- LaTaN3 (P2_1/c, no. 14): DFT-r2SCAN acceptor ionisation energy in the hydrogen-like model 6.0 meV, acceptor Bohr radius 24.0 Å, static relative permittivity ε_r screening a point charge 50.6